First-principles data

Crystal  Space group  Method  Result
TiWN  Pmn2₁  BLYP  unit-cell volume (6 atoms) 75.93 Å³
Mn₂ScLuSi₂  P2₁/c  r2SCAN meta-GGA  volume of the unit cell (Z = 4) 412.8 Å³
ZnCd₂MgO₄  Imma  r2SCAN meta-GGA  unit cell volume 360.3 Å³; number of atoms in the cell 32
CoMn₂P  I4̄  DFT (PBE)  conventional cell volume 373.4 Å³; number of formula units Z 8
CeNaRb₂At₆  Fm3̄m  r2SCAN+rVV10  volume of the conventional unit cell 1995 Å³; number of formula units Z 4
Al₃CuNiRh  Amm2  DFT (PBEsol)  volume of the unit cell (12 atoms) 152.5 Å³
GaGe₃  Fm3̄m  DFT-LDA  conventional cell volume (16 atoms) 285.5 Å³; volume per atom 17.84 Å³
La2Ni2SnSiP2  P4mm  PET-OMat-S (machine-learned potential)  unit cell volume 166.0 Å³; number of formula units Z 1
VTaHfC₂  R3m  r2SCAN meta-GGA  volume of the conventional unit cell (hexagonal axes, 15 atoms) 187.3 Å³; volume per atom 12.49 Å³
PbLi₂Se₃  Imm2  DFT-LDA  volume of the conventional unit cell (Z = 2) 297.6 Å³
Be₂BaP₂  I4/mmm  r2SCAN meta-GGA  cell volume (Z = 2) 181.0 Å³
silver aluminium selenide  Fdd2  HSE06 hybrid DFT  unit cell volume (32 atoms) 792.1 Å³
AlGa3O6  Cm  MACE-MPA-0 (machine-learned potential)  cell volume (20 atoms) 213.2 Å³; volume per atom 10.66 Å³
SnGeSi₆  Cm  GAM  cell volume 354.5 Å³; number of formula units Z 2; volume per atom 22.16 Å³
Cr₂SrO₄  Pmn2₁  PBE+U  unit-cell volume 367.9 Å³; number of formula units Z 4; volume per atom 13.14 Å³
ZnP4  P21/c  r2SCAN+rVV10  conventional cell volume 181.4 Å³; number of formula units Z 2
PrPt2  Fd-3m  revTPSS  volume of the unit cell 461.5 Å³; number of formula units Z 8
perovskite terbium manganite  -  B3LYP  unit cell volume (Z = 4) 235.2 Å³
Cu2ZnTcO6  P1  r2SCAN meta-GGA  unit cell volume (Z = 1) 106.4 Å³; volume per atom 10.64 Å³
Rh₂ZnCsTe₆  P3̄1m  r2SCAN meta-GGA  unit cell volume (10 atoms) 358.0 Å³
TlInO2(OH)2  P21/c  HSE06+D3  volume of the conventional unit cell (16 atoms) 165.9 Å³
Rb2Zn2O3  C2/m  r2SCAN meta-GGA  unit cell volume (Z = 2) 231.0 Å³
GaPt₂B₂  P6₃/mmc  r2SCAN meta-GGA  conventional cell volume (10 atoms) 133.5 Å³
CdMg4Se5  I-4m2  DFT (PBEsol)  volume of the unit cell 531.1 Å³; number of formula units Z 2; volume per atom 26.56 Å³